First-principles data

| Crystal | Symmetry | Case | Functional | Remark | Result |
|---|---|---|---|---|---|
| Ag1 Au4 V1 | Pmmm | - | DFT (r2SCAN) | - | 3d orbital population per V atom (occupied states) 3.8; band center ε_3d − EF of occupied V states -1.55 eV; 4d orbital population per Ag atom (occupied states) 9.9; band center ε_4d − EF of occupied Ag states -4.56 eV; 5d orbital population per Au atom (occupied states) 9.7; band center ε_5d − EF of occupied Au states -4.60 eV |
| C1 Co1 K1 O7 P1 | P-1 | - | r2SCAN+U | - | calculated Eg^dir 1.47 eV |
| As2 Ge1 La6 Se3 | C2/m | - | r2SCAN+rVV10 | - | interband ε2 at 0.5 eV 1.4; interband ε2 at 0.75 eV 0.83; interband ε2 at 1 eV 1.3; interband ε2 at 1.25 eV 3.3; interband ε2 at 1.5 eV 4.7; interband ε2 at 2 eV 4.3 |
| monoclinic ZrO2 | P21/c | S on O's site, site 4e at 0.43 0.17 0.66, in the growth that favours it most | r2SCAN with HSE06 band edges | further charges may be stable | defect formation energy at the valence band maximum (q = +4) -4.87 eV; defect formation energy at the valence band maximum (q = +3) -3.13 eV; defect formation energy at the valence band maximum (q = +2) -1.87 eV; defect formation energy at the valence band maximum (q = +1) 0.42 eV; defect formation energy at the valence band maximum (q = 0) 2.09 eV; defect formation energy at the valence band maximum (q = -1) 7.37 eV |